Calculated properties

## Li6RuH8 (space group Fm-3m)
DFT (r2SCAN) results
field gradient Vzz (Li): 0.24 ×10²¹ V/m²
field gradient's asymmetry (Li): 0.51
quadrupole coupling size (Li): 0.236 MHz
highest NQR line (Li): 0.123 MHz
field gradient Vzz (Ru): 0.00 ×10²¹ V/m²